compound  space group  method  remark  polycrystalline P-wave velocity [km s⁻¹]  shear sound speed (polycrystalline) [km s⁻¹]  elastic Debye temperature θ_D [K]
LiNbRhIn  F-43m, no. 216  GGA-PBEsol  -  5.381  2.886  385.6
InB3N4  P-43m, no. 215  PET-OMat-S (machine-learned potential)  -  8.966  4.833  797.6
Cs2PoBrCl5  I4mm, no. 107  GGA-PBEsol  -  2.124  1.203  123.9
AuCu2Ag  Pmmm, no. 47  GGA-PBEsol  -  4.043  1.781  247.7
W6AlGa2C3  Cm  GGA-PBEsol  -  4.940  2.620  370.9
CuAg3In2  P2/m, no. 10  GGA-PBEsol  doubtful: it relaxed to a cell whose proportions differ from the given one's by over 8%  3.522  1.339  174.5
CsTlCu2BrCl3  P1, no. 1  GGA-PBEsol  -  1.825  0.909  96.77
Ni5Sn  Cmmm, no. 65  GGA-PBEsol  -  5.556  2.756  405.4